DFT results

Calculations on rhombohedral La1 Mg2 Ni9 in R-3m with r²SCAN, quasi-harmonic to first order yield a r²SCAN orientation-averaged coefficient of linear thermal expansion at 300 K of 11.78 10⁻⁶/K, a mean linear CTE (300–1000 K, r2SCAN) of 12.6 10⁻⁶/K, a Grüneisen γ (300 K, r²SCAN) of 1.62 and an α_V B_T (300 K, r²SCAN) of 4.76 MPa/K.

Calculations on chalcopyrite AgAlTe2 with r²SCAN+rVV10, quasi-harmonic to first order yield a r²SCAN orientation-averaged coefficient of linear thermal expansion at 300 K of 6.7 10⁻⁶/K, a mean linear CTE (300–1000 K, r2SCAN) of 7.2 10⁻⁶/K, a Grüneisen γ (300 K, r²SCAN) of 0.77 and an α_V B_T (300 K, r²SCAN) of 1.00 MPa/K.

Calculations on rhombohedral H6 K2 O6 Pb1 in R-3 with r²SCAN+rVV10, quasi-harmonic to first order yield a r²SCAN orientation-averaged coefficient of linear thermal expansion at 300 K of 26.9 10⁻⁶/K, a Grüneisen γ (300 K, r²SCAN) of 1.36 and an α_V B_T (300 K, r²SCAN) of 3.15 MPa/K.